Simulation summary

PBEsol+DMFT predicts that Fe$_{5}$Ni in P4/mmm (remark: not the ground state) has a highest long-lived on-site d-electron moment in the paramagnetic (PM) phase of 1.929 μB and a largest instantaneous d-shell moment m$_{inst}$ of 2.446 μB.

PBEsol+DMFT gives Pb$_{2}$NiN$_{2}$ in Fmmm a highest long-lived on-site d-electron moment in the paramagnetic (PM) phase of 0.288 μB, a largest instantaneous d-shell moment m$_{inst}$ of 1.068 μB and a quasi-particle mass in units of the bare band mass of 1.416.

PBEsol+DMFT gives BiRhCl6 in C2 a highest long-lived on-site d-electron moment in the paramagnetic (PM) phase of 0.033 μB and a largest instantaneous d-shell moment m$_{inst}$ of 1.087 μB.

PBEsol+DMFT predicts that the (100) Pt$_{2}$Ni$_{5}$ surface in C2/m (slab thickness = 11.9 Å) has a highest long-lived on-site d-electron moment in the paramagnetic (PM) phase of 0.727 μB, a largest instantaneous d-shell moment m$_{inst}$ of 1.064 μB and a quasi-particle mass in units of the bare band mass of 2.404.

PBEsol+DMFT gives Mo$_{2}$SSe$_{2}$Te in P3m1 a highest long-lived on-site d-electron moment in the paramagnetic (PM) phase of 0.132 μB, a largest instantaneous d-shell moment m$_{inst}$ of 1.808 μB and a quasi-particle mass in units of the bare band mass of 1.124.

PBEsol+DMFT predicts that V$_{2}$Pt$_{2}$S$_{6}$TeSe in Cm (in the Nb$_{2}$Pt$_{2}$S$_{6}$TeSe lattice) has a highest long-lived on-site d-electron moment in the paramagnetic (PM) phase of 1.019 μB, a largest instantaneous d-shell moment m$_{inst}$ of 1.976 μB and a quasi-particle mass in units of the bare band mass of 2.241.

PBEsol+DMFT predicts that TaTiVSi$_{6}$ in Fmm2 has a highest long-lived on-site d-electron moment in the paramagnetic (PM) phase of 0.179 μB, a largest instantaneous d-shell moment m$_{inst}$ of 1.847 μB and a quasi-particle mass in units of the bare band mass of 1.109.

PBEsol+DMFT predicts that LaNi2Ga in P63/mmc has a highest long-lived on-site d-electron moment in the paramagnetic (PM) phase of 0.065 μB, a largest instantaneous d-shell moment m$_{inst}$ of 0.995 μB and a quasi-particle mass in units of the bare band mass of 1.212.

PBEsol+DMFT predicts that Ti$_{4}$O$_{5}$ in I4/m (ε = +3% along [001], all other strain components zero) has a highest long-lived on-site d-electron moment in the paramagnetic (PM) phase of 0.177 μB, a largest instantaneous d-shell moment m$_{inst}$ of 1.438 μB and a quasi-particle mass in units of the bare band mass of 1.396.

PBEsol+DMFT predicts that Fe$_{5}$Ru in Cmmm has a highest long-lived on-site d-electron moment in the paramagnetic (PM) phase of 2.145 μB and a largest instantaneous d-shell moment m$_{inst}$ of 2.543 μB.

PBEsol+DMFT gives A15 V$_{3}$Pt in Pm$\bar{3}$n a highest long-lived on-site d-electron moment in the paramagnetic (PM) phase of 0.318 μB, a largest instantaneous d-shell moment m$_{inst}$ of 1.908 μB and a quasi-particle mass in units of the bare band mass of 1.339.

PBEsol+DMFT gives Co$_{6}$In$_{2}$CN in Fm$\bar{3}$m a highest long-lived on-site d-electron moment in the paramagnetic (PM) phase of 0.500 μB, a largest instantaneous d-shell moment m$_{inst}$ of 1.492 μB and a quasi-particle mass in units of the bare band mass of 1.989.